crystal; space group; case; functional; size of cubic forces relative to harmonic forces in per cent for classical thermal motion; percent 4-phonon contribution to τ⁻¹ of heat-carrying phonons; coherences' conductivity κC as a percentage of total lattice thermal conductivity
ZnPdO3; R-3; T = 300 K; r2SCAN meta-GGA; 14; 10; 2
Cu2Cr3HfSe8; R-3m; T = 300 K; r2SCAN meta-GGA; 20; 9; 3